DFT results

Compound; Space group; Functional; Remark; Magnetic moment per formula unit [μB]
orthorhombic Fr3MnO4; Imm2, No. 44; r2SCAN+U+rVV10; -; 0.00
trigonal Ge2Mn2O5; P-3m1, No. 164; rev-vdW-DF2; another spin order may be lower; 5.68
RbPaS3; Pm-3m; r2SCAN+rVV10; -; 0.00
tetragonal FeIr2Rh; I-4m2, No. 119; r2SCAN meta-GGA; other calculations of this phase find no net moment; 3.64
trigonal Na2O8P2RbSc; P-3m1, No. 164; r2SCAN meta-GGA; -; 0.00
monoclinic N4Zr5; C2/m, No. 12; r2SCAN meta-GGA; -; 0.00
trigonal Mg3Mn3Se4Te2; P3m1, No. 156; HSE12; not the ground state; 15.0
Pt2MnAl; I4/mmm; r2SCAN meta-GGA; the magnetic order is undecided; 0.00
RbReO4; I41/amd; r2SCAN meta-GGA; -; 0.00
LuMnFeO4; P2/m; r2SCAN meta-GGA; -; 0.00
tetragonal I4KNi; I4_1/a, No. 88; r2SCAN+rVV10; -; 0.00
tetragonal CoFeMnNi9; P4mm, No. 99; DFT (PBEsol); another spin order may be lower; 13.46
monoclinic BiLa15Mo8O48; Cm, No. 8; HSE06 hybrid DFT; -; 0.00
monoclinic Cu2Mn2O6Te; C2/m, No. 12; SOGGA; not the ground state; 8.00
tetragonal CaGe2MgN4; I-4, No. 82; r2SCAN meta-GGA; -; 0.00
tetragonal Mg2STe; I-42d, No. 122; r2SCAN+rVV10; -; 0.00